Simulation summary

P63/mmc Ta2AlC(0001) on P21 HfZrO4(001) [ferroelectric hafnia (100)]
functional: r2SCAN+rVV10
remark: this method failed a lab check: work of separation
work of separation: 2.87 J/m²

tetragonal In(101)/tetragonal SmSF(001)
functional: r2SCAN+rVV10
remark: this method failed a lab check: work of separation
work of separation: 0.490 J/m²

Pbcn FeAl3Si2(001) on Fm-3m ScS(100)
functional: r2SCAN+rVV10
work of separation: 1.31 J/m²
shortest distance across: 2.82 Å
contact potential: 2.00 eV

Pnma GdGaO3(110) on Pca21 Bi2MoO6(120)
functional: r2SCAN+rVV10
work of separation: 1.43 J/m²
shortest distance across: 2.02 Å
interface dipole: -0.11 eV

W(110) [Im-3m]/hexagonal WC(11-20), fit 2
functional: r2SCAN+rVV10
work of separation: 5.43 J/m²
shortest distance across: 2.08 Å
contact potential: 0.179 eV

cubic Ca3BiN(100)/SiO2(001) [I-42d]
functional: r2SCAN+rVV10
work of separation: 2.10 J/m²
shortest distance across: 1.67 Å
interface dipole: -1.66 eV

Fddd RuAl2(001) on R-3m Bi2Se3(0001)
functional: r2SCAN+rVV10
work of separation: 0.90 J/m²
shortest distance across: 2.54 Å

tetragonal KrF2(101)/rhombohedral Al2O3(01-12)
functional: r2SCAN+rVV10
work of separation: 1.07 J/m²
shortest distance across: 1.69 Å
interface dipole: 1.12 eV